DFT results

| crystal | symmetry | functional | result |
|---|---|---|---|
| BaVN3 | Cmcm | r²SCAN | unit cell volume 312.2 Å³; number of formula units Z 4 |
| Zn2As2O7 | C2/c | HSE06 | unit cell volume (Z = 4) 558.3 Å³ |
| monoclinic Sc₂Te₂Se | Cc | HSE06 | unit cell volume 564.8 Å³; number of atoms in the cell 20; volume per atom 28.24 Å³ |
| trigonal In₂GaPSb₂ | P3m1 | r2SCAN+SOC | unit cell volume (12 atoms) 357.9 Å³ |
| rhombohedral Fe₅Co₂Pt | R3m | EAM (force field) | unit cell volume (hexagonal axes) 275.7 Å³; number of formula units Z 3 |
| rhombohedral InGa₃AsSb₃ | R3m | PET-OMAD-S (machine-learned potential) | unit cell volume (hexagonal axes) 682.5 Å³; number of atoms in the cell 24 |
| cubic Li₆SbH₂I | Fm3̄m | r2SCAN+rVV10 | unit cell volume (40 atoms) 599.2 Å³; volume per atom 14.98 Å³ |
| CrSeI | Cmcm | r2SCAN+rVV10 | unit cell volume (Z = 4) 352.7 Å³ |